| formula | space group | functional | result |
|---|---|---|---|
| monoclinic Cd$_{3}$STe$_{2}$ | C2, no. 5 | HSE | unit cell volume 339.4 Å³; number of formula units Z 2 |
| tetragonal CeRuAsO | P4/nmm, no. 129 | r²SCAN | cell volume 137.3 Å³; number of formula units Z 2 |
| monoclinic Rb$_{2}$ZrCl$_{4}$Br$_{2}$ | C2/m, no. 12 | GGA-PBEsol | unit-cell volume (18 atoms) 550.0 Å³ |
| LiCaCd | Pnma | GGA-PBEsol | unit cell volume (12 atoms) 297.7 Å³; volume per atom 24.81 Å³ |
| VMnNi6 | Cmmm | r2SCAN+rVV10 | conventional cell volume (Z = 2) 174.2 Å³ |
| cubic SnSi$_{7}$ | P$\bar{4}$3m, no. 215 | GGA-PBEsol | unit cell volume 172.7 Å³; number of formula units Z 1 |
| Na2BrI | P4/mmm | r²SCAN | volume of the conventional unit cell 120.6 Å³; number of formula units Z 1; volume per atom 30.15 Å³ |
| B-Ta$_{2}$O$_{5}$ | - | r²SCAN | cell volume V 336.8 Å³; number of atoms in the cell 28 |
| Ge-fresnoite (Ba$_{2}$TiGe$_{2}$O$_{8}$) | P4bm, no. 100 | r²SCAN | cell volume V 412.1 Å³; number of formula units Z 2 |
| monoclinic TiSn$_{2}$O$_{6}$ | C2, no. 5 | r²SCAN | volume of the unit cell (18 atoms) 229.3 Å³ |
| trigonal NaCu$_{4}$S$_{4}$ | P$\bar{3}$m1, no. 164 | r2SCAN+rVV10 | volume of the conventional unit cell 154.1 Å³; number of formula units Z 1 |
| Zr3Mn2Si3 | Cmcm | r²SCAN | unit cell volume (Z = 4) 533.1 Å³ |
| BaGa2SnO6 | C2/m | HSE | unit cell volume 297.8 Å³; number of formula units Z 2 |
| Cu2ZnGeS4 | Ama2 | PET-MAD-S 1.6 (machine-learned potential) | cell volume V (32 atoms) 594.0 Å³ |
| Mg5Hg3 | P63/mcm | r²SCAN | cell volume V 345.0 Å³; number of atoms in the cell 16; volume per atom 21.56 Å³ |
| monoclinic Ti$_{2}$Pd$_{10}$AgAu$_{5}$In$_{2}$ | C2/m, no. 12 | r²SCAN | volume of the conventional unit cell 1285 Å³; number of formula units Z 4 |
| hexagonal Fe$_{6}$Sn$_{2}$GeSi$_{3}$ | P$\bar{6}$m2, no. 187 | PET-OMat-S (machine-learned potential) | cell volume V 173.5 Å³; number of formula units Z 1; volume per atom 14.46 Å³ |
| CaNbO3 | Pnma | GGA-PBEsol | volume of the conventional unit cell (Z = 4) 241.2 Å³; volume per atom 12.06 Å³ |
| sphalerite-type CdSe | - | bond-order (force field) | cell volume (Z = 4) 220.8 Å³ |
| LaPd6Sn | P4/mmm | r²SCAN | unit cell volume 138.6 Å³; number of atoms in the cell 8; volume per atom 17.33 Å³ |
| cubic LiMnPtSn | F$\bar{4}$3m, no. 216 | GGA-PBE | cell volume 257.1 Å³; number of atoms in the cell 16 |
| tetragonal LiB$_{3}$C | P4/mbm, no. 127 | r²SCAN | unit-cell volume 175.4 Å³; number of atoms in the cell 20 |
| MoTaW2 | P4/mmm | GGA-PBEsol | conventional cell volume 63.98 Å³; number of atoms in the cell 4 |
| rhombohedral LaPdCuZn | R3m, no. 160 | HSE | unit cell volume (hexagonal axes, Z = 3) 245.5 Å³; volume per atom 20.46 Å³ |
| monoclinic GaSiP | Cm, no. 8 | r²SCAN | cell volume V 242.5 Å³; number of atoms in the cell 12 |
| tetragonal Ti$_{3}$FeRh$_{2}$ | P4/mmm, no. 123 | MACE-MPA-0 (machine-learned potential) | volume of the conventional unit cell (6 atoms) 86.16 Å³ |
| LiMnCl3 | P6322 | r2SCAN+U | unit cell volume 198.4 Å³; number of atoms in the cell 10 |
| tetragonal Y$_{2}$Bi$_{4}$O$_{8}$Te | P4/mmm, no. 123 | r2SCAN+rVV10 | cell volume 285.8 Å³; number of formula units Z 1 |
| CaPtGeSi2 | I4mm | HISS | cell volume V (Z = 2) 180.6 Å³ |
| tetragonal PbSi$_{2}$ | I4/mmm, no. 139 | PET-OMat-S (machine-learned potential) | cell volume V (Z = 2) 127.3 Å³; volume per atom 21.22 Å³ |
| trigonal Zr$_{2}$Mo | P$\bar{3}$m1, no. 164 | GGA-PBEsol | cell volume V (6 atoms) 115.4 Å³ |
| tetragonal CdSnO$_{2}$ | P4mm, no. 99 | DFT-LDA | unit cell volume 63.49 Å³; number of atoms in the cell 4; volume per atom 15.87 Å³ |